1. MoTcRuZn [P4/nmm]: r2SCAN net magnetic moment 0.00 μB per formula unit
2. Re4S4Se3Te [No. 156]: PBE+D3(BJ) (remark: another spin order may be lower) net moment per formula unit 0.80 μB
3. Bi4Al5Ir3O18 [No. 3]: r2SCAN total spin moment per formula unit 0.00 μB
4. TiGe2O6 [No. 15]: r2SCAN total magnetic moment 0.00 μB/formula unit
5. Mn2Co2N [No. 65]: PBEsol (remark: another spin order may be lower) total magnetic moment 6.89 μB/formula unit
6. TiCr3Al2 [No. 123]: WC (remark: another spin order may be lower) net magnetic moment 6.62 μB/formula unit
7. Ti2N2F [No. 139]: PBEsol total magnetic moment per formula unit 0.00 Bohr magnetons
8. Ru2ZrAl [No. 225]: r2SCAN net moment per formula unit 0.00 μB
9. Zr3Ge2C2 [No. 166]: PBEsol total magnetic moment 0.00 μB/formula unit
10. LiSc5In3 [No. 193]: r2SCAN (remark: the magnetic order is undecided) magnetic moment per formula unit 0.00 μB
11. Sr3Al2O6 [No. 139]: r2SCAN net moment per formula unit 0.00 μB
12. Ni2Rh3Pt10Ag3 [No. 164]: r2SCAN total spin moment per formula unit 5.30 μB
13. B14Se5 [No. 8]: r2SCAN+rVV10 magnetic moment per formula unit 0.00 μB
14. BaCoF4 [No. 36]: r2SCAN (remark: in its own antiferromagnetic order) total magnetic moment per formula unit 0.00 Bohr magnetons
15. KZnCrO3 [R3m]: r2SCAN (remark: the magnetic order is undecided) total magnetic moment per formula unit 3.0 μB
16. Ba2V2Se2OF2 [No. 139]: LDA (remark: not the ground state; doubtful: it relaxed to a cell whose proportions differ from the given one's by over 8%) net magnetic moment 0.00 μB/formula unit